crystal	space group	method	remark	bulk over shear modulus	longitudinal sound speed [km/s]	transverse sound speed [km/s]	mean sound speed [km/s]	Debye temperature [K]	minimum lattice thermal conductivity [W/(m K)]
Sc3Co2Ge4	No. 12	DFT (r2SCAN)	metallic, and in good metals electrons carry most of the heat	1.73	5.66	3.23	3.59	421	1.0